Simulation summary

With DFT-PBEsol, we obtain for Sr₄SbBiO [I4mm] a conventional cell volume (14 atoms) of 425.4 Å³.
Calculations on Zn₂Cd₂SrBa [P3̄m1] with PET-OMAD-S (machine-learned potential) yield a cell volume V of 165.0 Å³, a number of formula units Z of 1 and a volume per atom of 27.50 Å³.
With DFT-r2SCAN, we obtain for Be₄NiFeMn₂ [P4/mmm] a unit cell volume of 76.64 Å³ and a number of formula units Z of 1.
Calculations on TaMoS2Se2 [P-6m2] with PBE+D3(BJ) yield a unit cell volume of 115.3 Å³ and a number of formula units Z of 1.
With MACE-MPA-0 (machine-learned potential), we obtain for ZnMgO₂ [P3m1] a unit cell volume of 147.2 Å³, a number of formula units Z of 3 and a volume per atom of 12.27 Å³.
With r²SCAN+SOC, we obtain for Zn₂Pt₃Sb [P3̄m1] a unit cell volume of 98.22 Å³ and a number of formula units Z of 1.
With DFT-r2SCAN, we obtain for NiCdCs₂F₆ [Fm3̄m] (remark: not the ground state) a unit cell volume of 643.5 Å³ and a number of atoms in the cell of 40.
Calculations on W2TeSe3 [Pm] with r²SCAN+rVV10 yield a conventional cell volume of 137.1 Å³, a number of formula units Z of 1 and a volume per atom of 22.85 Å³.
With optB86b-vdW, we obtain for magnetite (iron(II,III) oxide) a cell volume (56 atoms) of 576.2 Å³.
Calculations on ordered MoS₁.₅Se₀.₅ [P2/m] with GFN1-xTB (tight binding) (remark: doubtful: it relaxed to a cell whose proportions differ from the given one's by over 8%) yield a volume of the conventional unit cell of 221.8 Å³ and a number of atoms in the cell of 12.
With DFT-PBEsol, we obtain for SnH [P4₂/mmc] a cell volume (4 atoms) of 63.16 Å³ and a volume per atom of 15.79 Å³.
Calculations on Mg₂CsKP₂ [P4mm] with DFT-r2SCAN yield a conventional cell volume of 165.4 Å³ and a number of atoms in the cell of 6.